Computed values

HSE06+D3(BJ) gives S1 Sb1 Sc1 Se1 Te1 (space group Cm) a formation energy per atom of -1.1 eV/atom.

PBEsol+D3(BJ) predicts that C8H8OS2 (space group P-1) (remark: doubtful: it includes the strain energy of another functional's geometry) has a formation energy per atom of -0.1 eV/atom.

r2SCAN+rVV10 gives Cu2 Mg1 Se4 Si1 (space group Pmn2₁) a formation energy per atom of -0.6 eV/atom.

r2SCAN+rVV10 gives Ce1 Fr1 Se2 (space group R3̄m) a formation energy per atom of -2.0 eV/atom.